Computed values

At the r²SCAN level, monoclinic NiNb$_2$As (space group #11) shows a total magnetic moment of 0.00 μB per formula unit. At the r²SCAN level, YSc2Al2 (space group P4/mbm) shows a total magnetic moment of 0.00 μB per formula unit. At the r2SCAN+rVV10 level, orthorhombic PbIBr (space group #62) shows a total magnetic moment of 0.00 μB per formula unit. At the r²SCAN level, trigonal Pb$_2$HgP$_2$ (space group #164) shows a total magnetic moment of 0.00 μB per formula unit.